Computed values

With r²SCAN+U+rVV10, we obtain for B2 F8 Mn1 (space group C2/m) an opposite-spin valence band edge below the VBM of 1.72 eV and a width of the fully spin-polarized energy window above the CBM of 0.16 eV. Calculations on Cr1 Se4 V1 (space group P-6m2) with r²SCAN+rVV10 yield an opposite-spin valence band edge below the VBM of 0.20 eV and a width of the fully spin-polarized energy window above the CBM of 0.00 eV. With r²SCAN+U, we obtain for CuSeO4·H2O (space group P-1) an opposite-spin valence band edge below the VBM of 0.01 eV and a width of the fully spin-polarized energy window above the CBM of 1.42 eV. With r²SCAN+U, we obtain for Ca1 Mn4 O8 (space group C2/m) an opposite-spin valence band edge below the VBM of 1.53 eV and a width of the fully spin-polarized energy window above the CBM of 0.62 eV. With r²SCAN+U, we obtain for RaNiAtO6 (space group C2) an opposite-spin valence band edge below the VBM of 0.60 eV and a width of the fully spin-polarized energy window above the CBM of 0.18 eV. With r²SCAN+U+rVV10, we obtain for Ba1 Br8 Cu2 Mn1 (space group C2/m) an opposite-spin valence band edge below the VBM of 0.10 eV and a width of the fully spin-polarized energy window above the CBM of 3.50 eV. With r²SCAN+U, we obtain for Co1 K3 O3 (space group P6_3/m) an opposite-spin valence band edge below the VBM of 0.61 eV and a width of the fully spin-polarized energy window above the CBM of 0.10 eV. With r²SCAN+rVV10, we obtain for Br1 Cl2 Cs1 Eu1 (space group P4/mbm) an opposite-spin valence band edge below the VBM of 4.36 eV and a width of the fully spin-polarized energy window above the CBM of 0.19 eV. Calculations on Mn2Nb3VO12 (space group Pc) with r²SCAN+U yield an opposite-spin valence band edge below the VBM of 1.45 eV and a width of the fully spin-polarized energy window above the CBM of 0.26 eV. With r²SCAN+rVV10, we obtain for Rb3CeY2Te6 (space group C2/m) an opposite-spin valence band edge below the VBM of 0.68 eV and a width of the fully spin-polarized energy window above the CBM of 0.06 eV. With r²SCAN+U, we obtain for Fe3 O4 (space group Imma) an opposite-spin valence band edge below the VBM of 0.94 eV and a width of the fully spin-polarized energy window above the CBM of 0.77 eV. Calculations on Ac1 Np2 Rb3 Te6 (space group C2/m) with r²SCAN+rVV10 yield an opposite-spin valence band edge below the VBM of 0.91 eV and a width of the fully spin-polarized energy window above the CBM of 0.30 eV. With r²SCAN+U, we obtain for F6 Li2 Mn1 (space group P-3m1) an opposite-spin valence band edge below the VBM of 0.50 eV and a width of the fully spin-polarized energy window above the CBM of 0.75 eV. With r2SCAN, we obtain for Cs3Re4O4(PO4)3 (space group P-43m) an opposite-spin valence band edge below the VBM of 1.57 eV and a width of the fully spin-polarized energy window above the CBM of 0.35 eV.